First-principles data

Ca3PBr3 (I4132) by r2SCAN+rVV10 => electrons per atom (filled shells, P 3p) 5.0, band centre from the valence band top (filled shells, P 3p) -0.58 eV, electrons per atom (filled shells, Br 4p) 5.7, band centre from the valence band top (filled shells, Br 4p) -3.46 eV